At the HSE06 + spin-orbit coupling level, p-type carriers in monoclinic SrGa<sub>2</sub>As<sub>2</sub> (No. 10) shows a Seebeck coefficient at 600 K (doping 1e+18 per cm³) of 499 μV/K, a Seebeck coefficient at 600 K (doping 1e+19 per cm³) of 303 μV/K and a Seebeck coefficient at 600 K (doping 1e+20 per cm³) of 123 μV/K.
According to r2SCAN, tetragonal La<sub>2</sub>IrSn<sub>8</sub> (No. 123) has a mean Bader charge (La) of 1.35 e, a mean Bader charge (Ir) of -1.24 e and a mean Bader charge (Sn) of -0.18 e.
According to r2SCAN, Sc6PdAuIn4 (I4/mmm) has a calculated band gap of 0.00 eV.
At the r2SCAN level, PdZn2In (P63/mmc) shows an absorption of a small sphere in water (400 to 700 nm) of 11 μm²/μm³ and an absorption of a small sphere in water (700 to 1350 nm) of 5.7 μm²/μm³.